Within HSE06, cubic IrSi64 in P-43m is found to have a theoretical gap of one spin of 0.58 eV.

Within HSE06, SrCuPu2N4 in Cmcm is found to have a theoretical gap of one spin of 2.76 eV.

Within HSE06, cubic SrCo4As12 in Im-3 is found to have a theoretical gap of one spin of 0.84 eV.

Within HSE06, monoclinic Sr2YMn2O7 in P2_1/m is found to have a theoretical gap of one spin of 4.29 eV.

monoclinic Ag3SnBr2F6 in C2/m was studied in HSE06, where its theoretical gap of one spin equals 3.19 eV.

LiMn3S4F2 in P-3m1 was studied in HSE06, where its theoretical gap of one spin equals 2.03 eV.

monoclinic Ba6P2O in P2_1/c was studied in HSE06, where its theoretical gap of one spin equals 0.85 eV.

rhombohedral K3Zn2F8 in R-3m was studied in HSE06, where its theoretical gap of one spin equals 7.86 eV.

Within HSE06, monoclinic Ag3Mn2Cl8 in C2/m is found to have a theoretical gap of one spin of 4.59 eV.

trigonal FeOs2O8 in P-3 was studied in HSE06, where its theoretical gap of one spin equals 3.90 eV.

monoclinic CsMnUS4 in P2_1/m was studied in HSE06, where its theoretical gap of one spin equals 3.31 eV.

trigonal La3MgAl2O9 in P-3m1 was studied in HSE06, where its theoretical gap of one spin equals 4.95 eV.

trigonal ZnPt2O6 in P-31m was studied in HSE06, where its theoretical gap of one spin equals 3.39 eV.

Within HSE06, cubic LaEuCoH6 in F-43m is found to have a theoretical gap of one spin of 3.30 eV.

Within HSE06, Ba4RhO6 in I4/mmm is found to have a theoretical gap of one spin of 0.66 eV.

Within HSE06, tetragonal NiPtTaO6 in P4_2nm is found to have a theoretical gap of one spin of 2.95 eV.

Within HSE06, Cr2AlSi3 in P4mm is found to have a theoretical gap of one spin of 1.47 eV.

Within HSE06, orthorhombic Eu2CuS3 in Pnma is found to have a theoretical gap of one spin of 2.24 eV.

trigonal Ba3Sc2HfO9 in P-3m1 was studied in HSE06, where its theoretical gap of one spin equals 5.97 eV.

Within HSE06, rhombohedral Rb3U3ZrS8 in R-3m is found to have a theoretical gap of one spin of 3.21 eV.

Within HSE06, Ca2Co2O5 in Pbcm is found to have a theoretical gap of one spin of 3.64 eV.

Within HSE06, Li2CoCr2O6 in C2/m is found to have a theoretical gap of one spin of 4.60 eV.

monoclinic Li3MnPu2Se6 in C2/m was studied in HSE06, where its theoretical gap of one spin equals 3.18 eV.

trigonal MgPtSbO6 in P-31c was studied in HSE06, where its theoretical gap of one spin equals 4.37 eV.